Calculated properties

formula; symmetry; case; functional; cell volume per atom [Å³ per atom]
MgZnHg2S4; I-42m; -; PET-OMAD-S (machine-learned potential); 23
SnTaTi₂; P4/mmm; -; DFT-r2SCAN; 18
C₅Nb₂Si₂Ti; P3m1; -; MS-PBEl; 12
Ag₃F₂S; C2/m; -; DFT-PBEsol; 16
ordered Mo₀.₅W₀.₅Ni₃; P4/mmm; superlattice with a 1 + 1 repeat; DFT-r2SCAN; 12
RbKNaTiOF5; Imm2; -; SevenNet-l3i5+D3(BJ) (machine-learned potential); 15
Ba₂S₄Zr; I4/mmm; -; optB88-vdW; 28
Bi₂P₂Sc₃Ti; P3m1; -; DFT-PBEsol; 21
Ir₈MgSr₃; R3m; -; DFT-r2SCAN; 18
Ta4Rh5Zn; P4/mmm; -; DFT-r2SCAN; 15
ordered Zr₀.₅Ti₀.₅O₂; I4₁md; -; DFT-r2SCAN; 12
Cu₃Ga₂Pt₂; R3m; uniaxial strain ε = +1.5% along [0001]; PET-OMat-S (machine-learned potential); 14